hybrid DFT (HSE06) predicts that AuBa2P in R3m, rhombohedral has a calculated direct gap Eg,dir of 1.457 eV.

DFT-PBEsol predicts that Pb7Si2C3 in Cm, monoclinic has an atomic volume of 25.2 A^3/atom.

HSE06+SOC predicts that electrons in In3GeO6 in Cmc21 has a (S²σ/τ)_max at T = 300 K of 0.018 ×10¹⁰ W/(m K² s), a (S²σ/τ)_max at T = 600 K of 0.11 ×10¹⁰ W/(m K² s) and a (S²σ/τ)_max at T = 900 K of 0.24 ×10¹⁰ W/(m K² s).

r2SCAN, with faces that a learned potential relaxed and DFT didn't predicts that Zr6ScN8 in Fm-3m, cubic has an E_f (5 nm NP, from slabs relaxed by MLIP, not DFT) of -1.695 eV/atom.

r2SCAN+U gives AlWO4 in Cmmm (remark: without LO-TO splitting) an ω_max(Γ) of 876 cm-1.

r2SCAN+rVV10 predicts that Y(0001) on YOF(0001) (rhombohedral oxyfluoride structure) (remark: this method failed a lab check: a work of adhesion's change between two substrates) has an ideal work of separation (W_sep) of 0.84 J m-2, an adhesion work (no more than twice the surface energy of the metal) of 0.84 J m-2 and a θc of 108 °.

AM05 gives CsTlIn2Br4 in P2/m (on the lattice of CsTlIn2I4) a calculated Eg of 2.55 eV.

r2SCANh gives rock-salt europium sulphide a Debye temperature of 286 K. Measurements on it find a Debye temperature of 205 K (NaCl type, 298 K, diffraction, X-ray Debye-Waller factors).

DFT (r2SCAN) predicts that LiMgAlH6 in R3 has an incompressibility of 40 GPa.

r2SCAN+U shifted to the HSE06 gap predicts that V10Mg9O24 in P-1, triclinic has a calculated blueshift of the absorption onset from the bandgap of 0.73 eV, a direct-transition absorption onset at α = 10 × 10⁴ cm⁻¹ of 3.23 eV, an absorption coefficient at 589 nm from direct transitions of 0.00 per μm and an ideal solar cell efficiency η (thickness L = 0.5 μm, direct absorption) of 4.3 %.

DFT (r2SCAN) gives Pd6Sr2Sb3 in P-62m, hexagonal a free-carrier plasma frequency of 2.80 eV, a vF,rms of 5.51 ×10⁵ m/s, a resistivity–mean free path product (ρλ) of 36.0 ×10⁻¹⁶ Ω m², a smallest intraband plasma frequency of 2.65 eV, a max. plasma freq. of 3.08 eV and a ρ0λ along the best axis of 26.2 ×10⁻¹⁶ Ω m².

r2SCAN+rVV10 gives TlIrO3 in R-3 a density of states at the Fermi level of 0.26 per eV per atom.